Calculated properties

r²SCAN run on europium ruthenium oxide (EuRuO4) (Pbcn), 99Ru Mössbauer spectrum finished: isomer shift against Ru metal (Ru) = 0.09 mm/s, quadrupole coupling (Ru) = 0.05 mm/s, field gradient Vzz (Ru) = 0.65 ×10²¹ V/m², field gradient's asymmetry (Ru) = 0.19
r²SCAN run on TiRuRhSn (F-43m), 99Ru Mössbauer spectrum finished: isomer shift against Ru metal (Ru) = -0.48 mm/s, quadrupole coupling (Ru) = 0.00 mm/s
r²SCAN run on calcium ruthenium rhodium germanide (Ca2RuRhGe2) (P-4m2), 99Ru Mössbauer spectrum finished: isomer shift against Ru metal (Ru) = -0.44 mm/s, quadrupole coupling (Ru) = 0.26 mm/s, field gradient Vzz (Ru) = 3.33 ×10²¹ V/m², field gradient's asymmetry (Ru) = 0.00
r²SCAN run on RuIrCu intermetallic (P4/nmm), 99Ru Mössbauer spectrum finished: isomer shift against Ru metal (Ru) = -0.04 mm/s, quadrupole coupling (Ru) = -0.17 mm/s, field gradient Vzz (Ru) = -2.18 ×10²¹ V/m², field gradient's asymmetry (Ru) = 0.00
r²SCAN run on La2Ru2Zn3 (C2/m), 99Ru Mössbauer spectrum finished: isomer shift against Ru metal (Ru) = -0.21 mm/s, quadrupole coupling (Ru) = 1.14 mm/s, field gradient Vzz (Ru) = 14.7 ×10²¹ V/m², field gradient's asymmetry (Ru) = 0.90
r²SCAN run on SrRu2Al10 (Cmcm), 99Ru Mössbauer spectrum finished: isomer shift against Ru metal (Ru) = -0.35 mm/s, quadrupole coupling (Ru) = 0.28 mm/s, field gradient Vzz (Ru) = 3.57 ×10²¹ V/m², field gradient's asymmetry (Ru) = 0.67
r²SCAN run on La2Mg4RuIr intermetallic (Amm2), 99Ru Mössbauer spectrum finished: isomer shift against Ru metal (Ru) = -0.22 mm/s, quadrupole coupling (Ru) = 0.91 mm/s, field gradient Vzz (Ru) = 11.8 ×10²¹ V/m², field gradient's asymmetry (Ru) = 0.31
r²SCAN run on La2RuSn4 intermetallic (Amm2), 99Ru Mössbauer spectrum finished: isomer shift against Ru metal (Ru) = -0.49 mm/s, quadrupole coupling (Ru) = -0.27 mm/s, field gradient Vzz (Ru) = -3.45 ×10²¹ V/m², field gradient's asymmetry (Ru) = 0.23
r²SCAN run on Y10RuAg3 intermetallic (P6_3/mmc), 99Ru Mössbauer spectrum finished: isomer shift against Ru metal (Ru) = 0.36 mm/s, quadrupole coupling (Ru) = 0.83 mm/s, field gradient Vzz (Ru) = 10.7 ×10²¹ V/m², field gradient's asymmetry (Ru) = 0.00
r²SCAN run on Sc3RuAg2 (P4/mmm), 99Ru Mössbauer spectrum finished: isomer shift against Ru metal (Ru) = -0.06 mm/s, quadrupole coupling (Ru) = 0.40 mm/s, field gradient Vzz (Ru) = 5.11 ×10²¹ V/m², field gradient's asymmetry (Ru) = 0.00
r2SCAN+rVV10 run on ruthenium zinc antimonide (RuZnSb6) (C2/m), 99Ru Mössbauer spectrum finished: isomer shift against Ru metal (Ru) = -0.47 mm/s, quadrupole coupling (Ru) = 0.18 mm/s, field gradient Vzz (Ru) = 2.28 ×10²¹ V/m², field gradient's asymmetry (Ru) = 0.39
r²SCAN run on VRuIr2 intermetallic (P4/mmm), 99Ru Mössbauer spectrum finished: isomer shift against Ru metal (Ru) = -0.06 mm/s, quadrupole coupling (Ru) = -0.03 mm/s, field gradient Vzz (Ru) = -0.35 ×10²¹ V/m², field gradient's asymmetry (Ru) = 0.00
r²SCAN run on Cr2RuRh (Pmmn), 99Ru Mössbauer spectrum finished: isomer shift against Ru metal (Ru) = 0.02 mm/s, quadrupole coupling (Ru) = -0.17 mm/s, field gradient Vzz (Ru) = -2.20 ×10²¹ V/m², field gradient's asymmetry (Ru) = 0.76
r2SCAN+rVV10 run on barium ruthenium tin phosphide (BaRuSnP) (P4/nmm), 99Ru Mössbauer spectrum finished: isomer shift against Ru metal (Ru) = -0.39 mm/s, quadrupole coupling (Ru) = 0.31 mm/s, field gradient Vzz (Ru) = 3.97 ×10²¹ V/m², field gradient's asymmetry (Ru) = 0.00
r²SCAN run on Sc6RuAl intermetallic (I4/mmm), 99Ru Mössbauer spectrum finished: isomer shift against Ru metal (Ru) = 0.06 mm/s, quadrupole coupling (Ru) = 0.13 mm/s, field gradient Vzz (Ru) = 1.69 ×10²¹ V/m², field gradient's asymmetry (Ru) = 0.20
r²SCAN run on VMnFeRu intermetallic (F-43m), 99Ru Mössbauer spectrum finished: isomer shift against Ru metal (Ru) = 0.14 mm/s, quadrupole coupling (Ru) = -0.07 mm/s, field gradient Vzz (Ru) = -0.86 ×10²¹ V/m², field gradient's asymmetry (Ru) = 0.00
r²SCAN run on ruarsite (RuAsS) (P2_1/c), 99Ru Mössbauer spectrum finished: isomer shift against Ru metal (Ru) = -0.38 mm/s, quadrupole coupling (Ru) = -0.67 mm/s, field gradient Vzz (Ru) = -8.61 ×10²¹ V/m², field gradient's asymmetry (Ru) = 0.10
r²SCAN run on La3RuCu (C2/m), 99Ru Mössbauer spectrum finished: isomer shift against Ru metal (Ru) = 0.10 mm/s, quadrupole coupling (Ru) = 0.89 mm/s, field gradient Vzz (Ru) = 11.5 ×10²¹ V/m², field gradient's asymmetry (Ru) = 0.41